At the HSE06+D3 level, CsCl-type TmAu [Pm-3m] shows a unit cell volume (Z = 1) of 41.88 Å³.
At the PBE level, triclinic Ca4HfN4 [P-1] shows a unit-cell volume of 306.5 Å³ and a number of atoms in the cell of 18.
According to PET-OMAD-S (machine-learned potential), monoclinic TiMo3Ge8 [Pm] has a volume of the unit cell of 187.3 Å³ and a number of formula units Z of 1.
At the r2SCAN+rVV10 level, hexagonal barium titanium selenide [P63mc] shows a cell volume V (Z = 2) of 258.8 Å³.